When 6H-perovskite ZnBa3Sb2O9 (at 600 K) is calculated with r²SCAN, the lattice thermal conductivity κL in the a direction is 1.2 W/(m K), the b-axis lattice thermal conductivity is 1.2 W/(m K) and the lattice part of the thermal conductivity along c is 1.3 W/(m K).

We ran r2SCAN+SOC on CB electrons in InS (space group No. 160) and found that its largest ratio of power factor to scattering time at 300 K is 1.7 ×10¹⁰ W/(m K² s), its largest ratio of power factor to scattering time at 600 K is 9.9 ×10¹⁰ W/(m K² s) and its largest ratio of power factor to scattering time at 900 K is 26 ×10¹⁰ W/(m K² s).

We ran r²SCAN on the (010) In4NiLa surface (space group No. 63) (terminated by a half-occupied layer of In, with In beneath) and found that its surface energy is 0.88 J/m^2.

We ran r2SCAN+rVV10 on a film of Fm-3m K2PtCl6 (110) on Fm-3m RbBr (110), fit 2 and found that its interface separation energy is 0.378 J/m^2, its shortest interfacial contact distance is 3.27 Å and its interface dipole Δ is 0.464 eV.

When SnZn3Sr2 (space group No. 69) is calculated with r²SCAN, the DOS at EF with SOC is 0.53 per eV per atom.

When the 121Sb Mössbauer spectrum of Sn2InSb (space group No. 122) is calculated with r2SCAN+rVV10, the chemical isomer shift of antimony with respect to InSb is -0.20 mm/s, the Sb Mössbauer quadrupole coupling constant e²qQ is -0.54 mm/s, the electric field gradient (EFG) Vzz at antimony nuclei is 1.23 ×10²¹ V/m² and the asymmetry parameter of the electric field gradient at Sb is 0.00.

We ran r²SCAN on Ni12Ca2Si7 (space group No. 174) and found that its theoretical energy band gap is 0.00 eV.

We ran r2SCAN and r2SCAN+rVV10 on 4H-PbI2 (remark: signs depend on the cell's orientation) and found that its electronic part of the linear electro-optic coefficient r51 is 0.18 pm/V, its electronic part of the linear electro-optic coefficient r33 is 0.43 pm/V and its electronic part of the linear electro-optic coefficient r13 is 0.14 pm/V.

When La2Ga4O9 (space group Pbam) is calculated with r²SCAN, the shear modulus of elasticity is 54.0 GPa, the Young's modulus is 141 GPa, the Poisson's ratio is 0.30, the density ρ is 5.88 g/cm³, the bulk modulus (K) is 118 GPa and the universal anisotropy factor AU is 0.40.

We ran r2SCAN+rVV10 on a film of Fm-3m Ag (111) on P63/mmc CuAlO2 (10-10), fit 3 (remark: this method failed a lab check: work of separation) and found that its interface separation energy is 0.818 J/m^2.

We ran r²SCAN on AuRhTa (space group No. 107) and found that its theoretical energy band gap is 0.00 eV.

We ran N12 on BiSc2SbSe2 (space group No. 99) and found that its mean atomic volume is 23.4 Å3/atom.